At the DFT-PBEsol level, SnGaCaH in P3m1 shows a wavenumber of the lowest-lying optical phonon at the Brillouin zone centre (negative if imaginary) of 133.6 1/cm, a mean coefficient of linear thermal expansion at T = 300 K of 17.09 ×10⁻⁶ K⁻¹, an in-plane (⊥ c) coefficient of linear thermal expansion at 300 K of 14.84 ×10⁻⁶ K⁻¹, a c-axis coefficient of thermal expansion (CTE) at 300 K of 21.60 ×10⁻⁶ K⁻¹, a thermodynamic Grüneisen parameter γth at 300 K of 1.307 and a constant-pressure heat capacity (Cp) at 300 K of 82.52 J/(mol K).